Simulation summary

Crystal  Space group  Functional  Net magnetic moment [μB per formula unit]
Fe2 Nb1 S3  P2_1/m  r2SCAN+rVV10  4.96
Al5 Bi6 Ir1 O36 Te6  P321  r2SCAN  0.00